Calculations on HoUSe4 (C2/m) with r2SCAN+rVV10 yield a volume of the unit cell of 355.3 Å³ and a number of atoms in the cell of 12.

With PET-OMAD-S (machine-learned potential), we obtain for InGa2As3 (I-4m2) a volume of the unit cell of 294.0 Å³ and a number of atoms in the cell of 12.